According to r²SCAN+rVV10, amorphous 78.7HfO2·12.4Al2O3·9ZrO2 (remark: a learned potential made the glass) has a mean Born charge (Al) of 3.01 e, a mean Born charge (Hf) of 4.90 e, a mean Born charge (O) of -2.37 e and a mean Born charge (Zr) of 5.08 e.
At the r²SCAN+rVV10 level, a-Sb14Te13Se64S9 (remark: a learned potential made the glass) shows a mean Born charge (S) of -1.39 e, a mean Born charge (Sb) of 3.02 e, a mean Born charge (Se) of -0.76 e and a mean Born charge (Te) of 1.16 e.
At the r²SCAN+rVV10 level, amorphous 50PbO·50ZrO2 (remark: a learned potential made the glass) shows a mean Born charge (O) of -2.64 e, a mean Born charge (Pb) of 2.94 e and a mean Born charge (Zr) of 5.02 e.
At the r²SCAN+rVV10 level, amorphous 69HfO2·31SrO (remark: a learned potential made the glass) shows a mean Born charge (Hf) of 4.67 e, a mean Born charge (O) of -2.38 e and a mean Born charge (Sr) of 2.57 e.
According to r²SCAN+rVV10, amorphous 59.4SiO2·14.3La2O3·26.3MgO (remark: a learned potential made the glass) has a mean Born charge (La) of 3.93 e, a mean Born charge (Mg) of 2.05 e, a mean Born charge (O) of -1.88 e and a mean Born charge (Si) of 3.14 e.
At the r²SCAN+rVV10 level, amorphous 70.5ZrO2·13.6Ta2O5·15.9HfO2 (remark: a learned potential made the glass) shows a mean Born charge (Hf) of 5.18 e, a mean Born charge (O) of -2.54 e, a mean Born charge (Ta) of 5.99 e and a mean Born charge (Zr) of 5.24 e.
According to r²SCAN+rVV10, a-As16Se84 (remark: a learned potential made the glass) has a mean Born charge (As) of 1.60 e and a mean Born charge (Se) of -0.30 e.
According to r²SCAN+rVV10, amorphous 44ZnO·30.4GeO2·20.9WO3·4.7Ga2O3 (remark: a learned potential made the glass) has a mean Born charge (Ga) of 3.22 e, a mean Born charge (Ge) of 3.55 e, a mean Born charge (O) of -1.89 e, a mean Born charge (W) of 5.06 e and a mean Born charge (Zn) of 2.28 e.
At the r²SCAN+rVV10 level, a-Hf0.46Al0.26La0.15Zr0.13O1.013N0.522 (remark: a learned potential made the glass) shows a mean Born charge (Al) of 2.80 e, a mean Born charge (Hf) of 4.66 e, a mean Born charge (La) of 4.27 e, a mean Born charge (N) of -3.05 e, a mean Born charge (O) of -2.51 e and a mean Born charge (Zr) of 4.70 e.
At the r²SCAN+rVV10 level, amorphous Al43Si34Y23 oxide (remark: a learned potential made the glass) shows a mean Born charge (Al) of 2.75 e, a mean Born charge (O) of -1.86 e, a mean Born charge (Si) of 3.20 e and a mean Born charge (Y) of 3.61 e.